Crystal & Space group & System & measured & Functional & Remark & Vacuum work function [eV] \\
\hline
NbWTe4 & - & sheet & - & r²SCAN & - & 5.07 \\
rock-salt titanium nitride(110) & - & film thickness 5.9 Å & TiN (Fm-3m): work function 4.7 eV & r²SCAN & - & 3.17 \\
Mg2Si & Fm-3m & (110) surface, 6.7 Å film & - & GGA-PBEsol & doubtful & 4.14 \\
Laves phase Mg₂Cu₃Si(101̄0) & - & - & - & r²SCAN & - & 4.01 \\
TiNbC2 & R-3m & (11-20) surface, 4.6 Å film & - & GGA-PBEsol & - & 3.94 \\
C & - & sheet & - & rev-vdW-DF2 & doubtful & 4.40 \\
L13 Pt₃Cu(201) & - & - & - & r²SCAN & - & 5.51 \\
orthorhombic intermetallic KBa₄Au₅(010) & Cmcm & - & - & GGA-PBE & - & 2.01 \\
TiS & P63/mmc & (10-10) surface, 13.8 Å film & - & LDA & - & 4.26 \\
BaPd2Ge2 & I4/mmm & (103) surface & - & r2SCAN+rVV10 & - & 3.25 \\
AlB2-type TiB2 & P6/mmm & (10-11) surface & TiB2 (P6/mmm): work function 4.08 eV (extrapolated to 0 K from linear high-temperature dependence) & r²SCAN & - & 4.52 \\
rhombohedral TaSTe & R3m & ultrathin sheet, 1 monolayer & - & LDA & doubtful & 4.42 \\
monoclinic SrAuN (strontium gold nitride) & C2/m & (111̄) surface plane & - & r2SCAN+rVV10 & - & 3.35 \\
tetragonal LaRu₂Si₂ (lanthanum ruthenium silicide) & I4/mmm & (001) surface plane & - & r2SCAN+rVV10 & - & 2.08 \\
tetragonal tantalum arsenide(100) & I4₁md & film thickness 5.2 Å & - & HSE & doubtful: the step to a band edge, which was taken from another method's bands, may not hold here & 4.70 \\
orthorhombic intermetallic Mg₂Au(010) & Pnma & - & - & r²SCAN & - & 3.90 \\
hexagonal intermetallic BaAu₂(0001) & P6/mmm & - & - & GGA-PBE & - & 1.88 \\
SnCdSSe & - & ultrathin sheet, biaxial strain ε_∥ = -0.8% & - & LDA & doubtful & 4.10 \\
NaCl-type vanadium monohydride(100) & - & - & - & r²SCAN & - & 4.08 \\
Cu2MnSn & Cmcm & (001) surface, 4.3 Å film & - & r²SCAN & - & 4.44 \\
cubic cesium hexachloroiridate(IV) & Fm3̄m & (111) surface plane, film thickness 11.7 Å & - & GGA-PBE & - & 5.52 \\
tetragonal PrRh₂Si₂ (praseodymium rhodium silicide) & I4/mmm & (001) surface plane, alternate slab termination & - & r²SCAN & - & 2.45 \\
monoclinic ordered Hf₀.₅Zr₀.₅Si(010) & P2₁/m & film thickness 3.8 Å & - & GGA-PBE & - & 3.93 \\
SrNb2CN2 & P-3m1 & (0001) surface & - & GGA-PBE & - & 2.86 \\